| Crystal | Symmetry | Case | Functional | Result |
|---|---|---|---|---|
| C28H16Cu2F8N2O10 | P-1, no. 2 | - | r²SCAN+rVV10 | onset of opposite-spin states below the top of the valence band 0.26 eV; conduction band edge splitting ΔEc between spin channels 1.47 eV |
| Br1 Cs2 I3 Pd1 | Amm2, no. 38 | - | r²SCAN | r2SCAN gap without SOC 1.29 eV |
| Cd3ZnS4 | P-43m | holes | r²SCAN + spin-orbit coupling | max. power factor/τ (T = 300 K) 18 ×10¹⁰ W/(m K² s); max. power factor/τ (T = 600 K) 50 ×10¹⁰ W/(m K² s); max. power factor/τ (T = 900 K) 84 ×10¹⁰ W/(m K² s) |
| Ba4 Te3 | R-3m, no. 166 | - | r²SCAN+rVV10 | crystal binding energy relative to isolated atoms 4.10 eV/atom; volumetric mass density 4.59 g/cc; spin-orbit-corrected formation energy per atom -1.753 eV/atom |